Simulation summary

| compound | space group | system | method | remark | net magnetization [μ_B/atom] |
|---|---|---|---|---|---|
| In2CuCoNi2 | P3m1 | under biaxial strain of +3% in the (0001) plane | r²SCAN | - | 0.28 |
| VSc3O6 | R-3 | - | r²SCAN+U | - | 0.20 |
| CuSr2O4 | I4/mmm | - | r²SCAN | - | 0.00 |
| Y2O3 | P63cm | - | r²SCAN | - | 0.00 |
| VMnNaO4 | Cmcm | - | r²SCAN+U | - | 0.00 |
| Ni5Zn3 | Cmmm | - | r²SCAN | - | 0.14 |
| CoNi4Cu | Pmmm | - | r²SCAN | - | 0.73 |
| FeLuSr2O6 | Fm-3m | under biaxial strain of -1% in the (001) plane | PBEsol | not the ground state | 0.30 |
| InCuTlF6 | Imma | - | r²SCAN | - | 0.00 |
| ZnY8Ge3Te4 | R-3m | - | r²SCAN+rVV10 | - | 0.00 |
| B4CN4 | P-3m1 | - | r²SCAN+rVV10 | - | 0.00 |
| SnCoIrV | F-43m | same cell size and shape as MnIrCoSn | SOGGA | - | 0.74 |
| Ga2PtRh4Fe | P4/mmm | - | r²SCAN | - | 0.63 |
| RuMnScH6 | F-43m | - | r²SCAN | - | 0.45 |
| NaCuMnTeSe | P3m1 | 2 + 2 superlattice | HSE06 | - | 1.00 |
| Al2MgSiN4 | Pc | - | r²SCAN | - | 0.00 |